{"formula": "Sn2GeSi9", "sg": "P31m", "xc": "MACE-MPA-0 (machine-learned potential)", "volume of the unit cell [Å³]": 275.5, "number of atoms in the cell": 12, "volume per atom [Å³]": 22.95}
{"formula": "FeMn", "sg": "P4/mmm", "xc": "DFT-PBEsol", "remark": "doubtful", "volume of the unit cell [Å³]": 20.16, "number of formula units Z": 1}
{"formula": "Al5InAs4P2", "sg": "P3m1", "xc": "hybrid DFT (HSE06)", "volume of the unit cell (12 atoms) [Å³]": 274.7}
{"formula": "AuRa2As", "sg": "Fm-3m", "xc": "DFT (r2SCAN)", "volume of the unit cell [Å³]": 549.9, "number of atoms in the cell": 16}
{"formula": "Tl2CsI3", "sg": "P-3m1", "xc": "WC", "volume of the unit cell [Å³]": 270.7, "number of formula units Z": 1}
{"formula": "CuAgIrCo", "sg": "Pmm2", "xc": "SevenNet-0 (machine-learned potential)", "volume of the unit cell [Å³]": 55.38, "number of formula units Z": 1, "volume per atom [Å³]": 13.85}
{"formula": "hexagonal close-packed Li", "xc": "optB88-vdW", "volume of the unit cell [Å³]": 39.54, "number of atoms in the cell": 2}
{"formula": "In4Pt2Zr5", "sg": "Pnnm", "xc": "DFT (r2SCAN)", "volume of the unit cell (44 atoms) [Å³]": 923.1}
{"formula": "Ti2SiGe", "sg": "C2/m", "xc": "DFT-PBE", "volume of the unit cell (8 atoms) [Å³]": 125.2}
{"formula": "AsSeBr", "sg": "P2_1/m", "xc": "vdW-DF3-opt2", "volume of the unit cell [Å³]": 158.8, "number of atoms in the cell": 6}
{"formula": "ZrAsTe", "sg": "P4/nmm", "xc": "optB86b-vdW", "volume of the unit cell (6 atoms) [Å³]": 139.7, "volume per atom [Å³]": 23.29}
{"formula": "BiTl2IrO8", "sg": "Cmmm", "xc": "DFT (r2SCAN)", "volume of the unit cell (24 atoms) [Å³]": 328.3, "volume per atom [Å³]": 13.68}